First-principles data

HP-clinoenstatite magnesium metasilicate, V_O, at (0.12, 0.27, 0.13), Wyckoff 8f; r2SCAN with HSE06 band edges (remark: further charges may be stable); zero-phonon line (ZPL) for electron capture at q = +2 3.68 eV; relaxation energy for electron capture in charge state +2 3.16 eV; average vibrational quantum for electron capture by a centre of charge +2 21 meV; lower bound on the HR factor for electron capture at charge +2 154.1; classical barrier for electron capture by multiphonon emission at a center of charge +2 0.02 eV
strontium zinc silicate (P-42_1m), Li_Sr; r2SCAN with HSE06 band edges (remark: further charges may be stable); zero-phonon line (ZPL) for electron capture at q = 0 4.58 eV; relaxation energy for electron capture in charge state 0 1.17 eV; average vibrational quantum for electron capture by a centre of charge 0 76 meV; classical barrier for electron capture by multiphonon emission at a center of charge 0 2.49 eV; Eem (radiative e⁻ capture, initial charge 0) 3.41 eV; 300 K emission peak width (FWHM) for capture of a CBM electron by the 0 charge state 0.74 eV
CaZr2F10 (C2/c), V_F, Wyck. 4e, frac. coords [0, 0.32, 0.25]; r2SCAN with HSE06 band edges; E_ZPL (hole capture, initial charge 0) 6.75 eV; dFC (hole capture, initial charge state 0) 1.71 eV; avg. phonon energy (h⁺ capture at q = 0) 47 meV; lower-bound Huang-Rhys factor for capture of a hole by the defect with charge 0 36.3; classical activation energy for non-radiative capture of a hole by the defect with charge 0 3.71 eV; free-to-bound emission peak (radiative hole capture, initial q = 0) 5.04 eV
MgGa2SiN4 (I-42m), C_N; r2SCAN with HSE06 band edges; zero-phonon line (ZPL) for electron capture at q = 0 2.13 eV; relaxation energy for electron capture in charge state 0 0.63 eV; average vibrational quantum for electron capture by a centre of charge 0 74 meV; lower bound on the HR factor for electron capture at charge 0 8.6; classical barrier for electron capture by multiphonon emission at a center of charge 0 0.88 eV; Eem (radiative e⁻ capture, initial charge 0) 1.50 eV